With r2SCAN with HSE06 band edges, we obtain for interstitial Zr in Zr2ON2 (P1) (remark: further charges may be stable) a zero phonon line (hole capture at charge +3) of 1.47 eV, a relaxation energy (hole capture at charge +3) of 0.50 eV, an emission peak if radiative (hole capture at charge +3) of 0.97 eV and an emission width at 300 K (hole capture at charge +3) of 0.46 eV.

Calculations on P(Si) in tetragonal silicon(IV) selenide (I-42d) with r2SCAN+rVV10 with HSE06 band edges (remark: further charges may be stable) yield a zero phonon line (hole capture at charge 0) of 1.71 eV, a relaxation energy (hole capture at charge 0) of 0.74 eV, a mean phonon energy (hole capture at charge 0) of 22 meV, a lower bound on the Huang Rhys factor (hole capture at charge 0) of 33.4, a classical barrier to nonradiative capture (hole capture at charge 0) of 0.32 eV and an emission peak if radiative (hole capture at charge 0) of 0.97 eV.